Simulation summary

According to DFT-HSE06, interstitial Si in Ag4SiO4 (space group P42/n) has a (3+/4+) charge transition level above the VBM of 0.40 eV, a (3+/4+) charge transition level below the CBM of 1.45 eV, a (2+/3+) charge transition level above the VBM of 0.43 eV and a (2+/3+) charge transition level below the CBM of 1.42 eV. According to r2SCAN with HSE06 band edges, As on Se's site in TmAgSe2 (space group P212121) (site 4a at 0.23 0.58 0.73, in the growth that favours it most) has a defect formation energy of the -1 charge state for E$_F$ at the valence band edge of 2.22 eV. At the DFT-r2SCAN level, CaRh$_2$GeSi (space group #129) shows a DOS at the Fermi level of 0.40 per eV per atom. According to r2SCAN+U, chromium tantalate (space group #60) has a Cr spin moment magnitude (with SOC) of 2.46 μB. According to PBE0, the Be$_{\mathrm{Al}}$–V$_{\mathrm{N}}$ complex in wurtzite aluminum nitride (space group #186) has a complex binding energy (> 0 is attractive) for Be$_{\mathrm{Al}}^{×}$ + V$_{\mathrm{N}}^{••}$ -> (Be$_{\mathrm{Al}}$-V$_{\mathrm{N}}$)$^{••}$ of 2.84 eV, a complex binding energy (> 0 is attractive) for Be$_{\mathrm{Al}}^{×}$ + V$_{\mathrm{N}}^{•}$ -> (Be$_{\mathrm{Al}}$-V$_{\mathrm{N}}$)$^{•}$ of 2.19 eV, a complex binding energy (> 0 is attractive) for Be$_{\mathrm{Al}}$′ + V$_{\mathrm{N}}^{•}$ -> (Be$_{\mathrm{Al}}$-V$_{\mathrm{N}}$)$^{×}$ of 1.46 eV and a complex binding energy (> 0 is attractive) for Be$_{\mathrm{Al}}$′ + V$_{\mathrm{N}}^{×}$ -> (Be$_{\mathrm{Al}}$-V$_{\mathrm{N}}$)′ of 0.60 eV. At the DFT-r2SCAN level, Fe$_2$Ni$_8$Al (space group #12) shows a G of 88.4 GPa, an E-modulus of 231 GPa, a Poisson coefficient of 0.31, a calculated density of 8.38 g/cm³, a modulus of hydrostatic compression of 199 GPa and a universal anisotropic index of 1.3. According to PET-OMAD-S (machine-learned potential), ScPt$_2$Au (space group #123) has an atomic volume of 16.0 Å3/atom. At the DFT-r2SCAN level, HfTaV$_2$Ge$_2$ (space group #99) shows a Re ε$_r$ at 633 nm wavelength of 3.0 and an absorptive part ε$_2$ of the complex permittivity for 633 nm light of 23.